Simulation summary

Within BEEF-vdW, Zr3HfAl8 (P3m1) is found to have a cell volume V of 211.0 Å³, a number of formula units Z of 1 and a volume per atom of 17.59 Å³.
Hf₂IrAl₃ intermetallic (No. 194) was studied in PBEsol, where its conventional cell volume (12 atoms) equals 196.7 Å³.
Within rev-vdW-DF2, GeSb₂S₄ (No. 160) is found to have a unit cell volume (hexagonal axes) of 487.5 Å³ and a number of formula units Z of 3.
Zr₅Cr intermetallic (No. 123) was studied in r2SCAN, where its unit cell volume (6 atoms) equals 132.6 Å³ and its volume per atom equals 22.10 Å³.
WMoSSe₃ (No. 11) was studied in PET-MAD-S 1.6+D3(BJ) (machine-learned potential), where its volume of the conventional unit cell equals 241.2 Å³, its number of formula units Z equals 2 and its volume per atom equals 20.10 Å³.
Within MACE-MPA-0 (machine-learned potential), VMn₂Al intermetallic (No. 221) is found to have a unit cell volume (Z = 4) of 197.2 Å³.
LaSeI (No. 59) was studied in PBE, where its unit cell volume (6 atoms) equals 279.1 Å³.
Within r²SCAN+rVV10, GaB₂N₂As (No. 156) is found to have a cell volume V of 136.9 Å³ and a number of formula units Z of 2.
Within HSE06, gallium titanium iridium oxide (Ga₇Ti₈IrO₂₈) (No. 1) is found to have a unit cell volume (Z = 1) of 561.0 Å³.
Within HSE06+D3, (CS₂)(S₁₂) (No. 166) is found to have a unit cell volume (hexagonal axes, 45 atoms) of 1115 Å³ and a volume per atom of 24.78 Å³.
Within r²SCAN+rVV10, CdZnGeSe₄ (No. 82) is found to have a unit cell volume of 351.1 Å³ and a number of formula units Z of 2.
UCuGa (P63/mmc) was studied in LDA, where its unit-cell volume equals 96.91 Å³, its number of atoms in the cell equals 6 and its volume per atom equals 16.15 Å³.
vanadium molybdenum nitride (VMo₃N₄) (No. 164) was studied in PET-OMat-S (machine-learned potential), where its volume of the unit cell equals 78.10 Å³ and its number of atoms in the cell equals 8.
Within r2SCAN, Lu3B2N2 (R-3m) is found to have a unit cell volume (hexagonal axes) of 258.9 Å³, a number of formula units Z of 3 and a volume per atom of 12.33 Å³.
Within LAK, SrTiP2O8 (P-3m1) is found to have a unit cell volume (Z = 1) of 158.8 Å³.
Within r²SCAN+rVV10, Si₃As₄O₁₂ (No. 5) is found to have a volume of the conventional unit cell of 1094 Å³, a number of atoms in the cell of 76 and a volume per atom of 14.40 Å³.
Within LDA, potassium magnesium zirconium sulfide (K₂MgZrS₄) (No. 10) is found to have a cell volume of 174.6 Å³ and a number of formula units Z of 1.
Within r²SCAN+rVV10, terbium telluride (TbTe₃) (No. 63) is found to have a unit cell volume (Z = 4) of 482.4 Å³.
barium rhodium selenide (Ba₃RhSe₅) (No. 11) was studied in r2SCAN, where its unit-cell volume (72 atoms) equals 2252 Å³ and its volume per atom equals 31.28 Å³.
TaSbO5 (P4/n) was studied in vdW-DF3-opt2, where its volume of the conventional unit cell (14 atoms) equals 186.7 Å³.
CaMg₅Rh₂ intermetallic (No. 71) was studied in r2SCAN, where its volume of the conventional unit cell (Z = 2) equals 339.4 Å³.
Within r2SCAN, Li₂GdScNb₂₀O₃₂ (No. 1) is found to have a unit cell volume of 725.2 Å³ and a number of formula units Z of 1.
Within LAK, calcium zinc oxide (CaZnO₂) (No. 156) is found to have a unit cell volume of 60.48 Å³, a number of formula units Z of 1 and a volume per atom of 15.12 Å³.
Within r²SCAN-L, ScPtCo₂ intermetallic (No. 123) is found to have a cell volume V (Z = 1) of 56.99 Å³.
Within OFR2, manganese iron silicide (Mn₂FeSi) (No. 216) (remark: doubtful) is found to have a unit cell volume (16 atoms) of 169.9 Å³ and a volume per atom of 10.62 Å³.
Within HSE06, ordered Hg₀.₄Cd₀.₆Te (No. 160) is found to have a volume of the unit cell (hexagonal axes) of 1060 Å³ and a number of atoms in the cell of 30.
Within r2SCAN, Na₂Ni₃(PO₄)₂(OH)₂ (No. 12) is found to have a cell volume V (38 atoms) of 384.9 Å³.
Within r²SCAN+rVV10, SmAgSe2 (P-421m) is found to have a unit cell volume of 202.6 Å³ and a number of atoms in the cell of 8.
Within r2SCAN, silver hafnium telluride (Ag₂HfTe₃) (No. 12) is found to have a unit cell volume (Z = 4) of 680.4 Å³.
palladium thallium boride (Pd₆Tl₂B) (No. 225) was studied in r2SCAN, where its cell volume equals 563.8 Å³ and its number of formula units Z equals 4.
Within r2SCAN, potassium cadmium oxide (K₂Cd₂O₃) (No. 14) is found to have a volume of the unit cell of 254.7 Å³, a number of formula units Z of 2 and a volume per atom of 18.19 Å³.
Within r2SCAN, potassium yttrium fluoride (KYF₄) (No. 144) is found to have a unit cell volume (Z = 6) of 581.4 Å³ and a volume per atom of 16.15 Å³.